| crystal | symmetry | method | result |
|---|---|---|---|
| CuTi | P-6m2 | PBEsol | conventional cell volume 27.64 Å³; number of atoms in the cell 2 |
| Li$_2$CS$_2$O | Cc | PBEsol | conventional cell volume (Z = 4) 356.1 Å³ |
| Fe$_2$TaB$_4$ | Immm | PBEsol | conventional cell volume 117.3 Å³; number of formula units Z 2 |
| Bi$_2$GaIn | P4/mmm | LDA | conventional cell volume 104.4 Å³; number of formula units Z 1 |
| Al2CO5 | P2 | r2SCAN+rVV10 | conventional cell volume 831.2 Å³; number of atoms in the cell 80 |
| MgCu$_2$SiSeS$_3$ | Cm | r²SCAN | conventional cell volume 309.8 Å³; number of atoms in the cell 16 |
| GaB4P5 | Cm | PBE+D3(BJ) | conventional cell volume 258.6 Å³; number of formula units Z 2 |
| kotoite (Mg$_3$B$_2$O$_6$) | - | HSE06+D3 | conventional cell volume (Z = 2) 198.7 Å³; volume per atom 9.030 Å³ |